MgNb4Sn2Si in I4/mcm, no. 140 by r2SCAN meta-GGA -> unit cell volume 582.7 Å³, number of atoms in the cell 32
TaNb2N3 in I4/mmm, no. 139 by DFT (PBEsol) -> conventional cell volume (12 atoms) 126.1 Å³
chalcopyrite AgInTe2 by HSE06 hybrid DFT -> unit-cell volume 547.2 Å³, number of atoms in the cell 16, volume per atom 34.20 Å³
K2CaBr4 in I4/mmm, no. 139 by DFT (PBEsol) -> unit cell volume 511.3 Å³, number of atoms in the cell 14
Ni6GaSi2 in P-62m, no. 189 by PET-OMat-S (machine-learned potential) -> conventional cell volume 101.7 Å³, number of formula units Z 1
NaSbS2 in R3m, no. 160 by r2SCAN meta-GGA -> unit cell volume (hexagonal axes, Z = 3) 277.7 Å³
LaYSnSe in R3m, no. 160 by DFT (PBEsol) -> unit cell volume (hexagonal axes) 339.9 Å³, number of atoms in the cell 12
cubic perovskite BaTiO3 by revPBE -> conventional cell volume 66.29 Å³, number of atoms in the cell 5, volume per atom 13.26 Å³
Ni4ZnGa3 in R3, no. 146 by r2SCAN meta-GGA -> cell volume (hexagonal axes, 24 atoms) 292.1 Å³
alpha-quartz GeO2 in P3221 by SevenNet-l3i5 (machine-learned potential) -> unit cell volume 129.7 Å³, number of formula units Z 3
NaBiS2 in R-3m, no. 166 by DFT (PBEsol) -> unit-cell volume (hexagonal axes, Z = 3) 281.4 Å³
columbite CaNb2O6 by revTPSS -> unit cell volume 455.0 Å³, number of atoms in the cell 36, volume per atom 12.64 Å³